Ir7Si in Fm-3m by r2SCAN meta-GGA → incompressibility 352 GPa
tetragonal Ba<sub>3</sub>GeO in I4/mcm, tetragonal by r²SCAN+rVV10 → incompressibility 43 GPa